First-principles data

In2GeTe4 [I-4m2] by PET-MAD-S 1.6 (machine-learned potential) (remark: without LO-TO splitting) -> highest phonon wavenumber at q = 0 (without LO–TO splitting) 170 cm-1
CdNi₄Sc [F-43m] by DFT (r2SCAN) -> electron–phonon coupling constant λ 0.14, share of the total EPC constant due to the three lowest-frequency phonon branches 15 %, critical temperature for superconductivity 0.00 K, superconducting Tc from anisotropic theory 0.00 K, γ (with electron-phonon mass enhancement) 9.6 mJ/(K² mol of formula units), DOS at EF summed over both spin channels 0.59 per eV per atom
CuFe₂Pt₉ [P4/mmm] by r2SCAN+SOC -> m_orb(Cu) for M ∥ c 0.013 μB
Li12PuN6 [R-3] by DFT (r2SCAN) -> electron effective mass mn* (density of states) 13 m_e, 300 K effective density of conduction-band states NC 1.2e+21 per cm³, spacing of the two lowest conduction bands in the spin channel of the CBM 0.00 eV, hole eff. mass 36 m_e, hole DOS mass mdh 15 m_e, Nv at 300 K 1.5e+21 per cm³
rhodium sesquioxide(II), F_O center, site 4c at 0 0.55 0.25, in the growth that favours it most by r2SCAN with HSE06 band edges -> charge-state +1 formation energy (EF at the VB maximum) -0.24 eV, charge-state 0 formation energy (EF at the VB maximum) 2.24 eV
Mg₂SeTe [I-42d], F_Te center by DD-RSH-CAM (remark: further charges may be stable) -> trap level Et − Ev (1+/1-) 3.07 eV, trap depth Ec − Et (1+/1-) 0.94 eV
Ba₂InS₅Y [Cmc2₁], CB electrons by HSE06+SOC -> peak relaxation-time-normalized power factor at 300 K with S at least 100 μV K⁻¹ in absolute value 2.6 ×10¹⁰ W/(m K² s), peak relaxation-time-normalized power factor at 600 K with S at least 100 μV K⁻¹ in absolute value 10 ×10¹⁰ W/(m K² s)
LaNbNi₂Sn₂ [Pmn2₁] by r2SCAN shifted to the HSE06 gap -> theoretical blueshift of the absorption onset from the bandgap 0.18 eV, photon energy hν at the 10 per micron onset of direct absorption 0.94 eV, optical absorption coefficient for vertical transitions at a wavelength of 589 nm 60 per μm, ideal solar cell efficiency for a 0.5 μm thick absorber with direct absorption only 8.2 %